DFT results

r2SCAN+rVV10 predicts that FO4PSn2 (P21/c) has a volume of the unit cell of 509.8 Å³ and a number of formula units Z of 4.
rev-vdW-DF2 gives F4SnZn (C2) a volume of the unit cell of 352.6 Å³ and a number of atoms in the cell of 24.
DFT-r2SCAN gives Hf2MnIr (P4/mmm) a volume of the unit cell of 66.00 Å³, a number of atoms in the cell of 4 and a volume per atom of 16.50 Å³.
DFT-r2SCAN gives half-Heusler IrMnSb a volume of the unit cell of 228.8 Å³ and a number of formula units Z of 4.